According to AFQMC on the volume (with the RPA's size correction), ThCN (C2/m, monoclinic) has an AFQMC bulk modulus of 105 GPa, a V0 (AFQMC) of 16.97 A^3/atom and an AFQMC volume correction of 0.1 %.